First-principles data

Within r2SCAN, CuPS3 [P4_2/mnm, No. 136] is found to have an electronic permittivity of 6.50, an ionic permittivity of 1.92, a refractive index of 2.55, a birefringence of 0.430, a reflectance below the gap of 0.191 and an electronic polarisability of 16.3 Å³ per formula unit.